{"formula": "nickel monoaluminide", "sg": "P3m1, no. 156", "xc": "EAM (force field)", "unit cell volume [Å³]": 75.29, "number of formula units Z": 3}
{"formula": "ReC2", "sg": "P6_3/mmc, no. 194", "xc": "DFT (PBEsol)", "unit cell volume [Å³]": 57.11, "number of atoms in the cell": 6, "volume per atom [Å³]": 9.518}